[r2SCAN+rVV10] Ba₂HfTe₂S₂ (I4/mmm), (001) surface, terminated by Te over Ba: tensile surface stress averaged over directions = 0.4 N/m
[r²SCAN] CaIr₆Si₄ (P-6m2): share of the positive part of the expansion at 300 K that modes with a negative Grüneisen parameter cancel, by r2SCAN = 0.00 %, mean linear thermal expansion at 300 K in the full quasi-harmonic approximation by r2SCAN = 7.2 10⁻⁶/K
[r2SCAN+rVV10] La₂Pt₂Te (I4/mmm): field gradient Vzz (La) = -6.73 ×10²¹ V/m², field gradient's asymmetry (La) = 0.00, quadrupole coupling size (La) = 33.5 MHz, highest NQR line (La) = 7.19 MHz, field gradient Vzz (Te) = 4.00 ×10²¹ V/m², field gradient's asymmetry (Te) = 0.00
[HISS] Fe₂WCSn (P4/mmm): theoretical band gap = 0.00 eV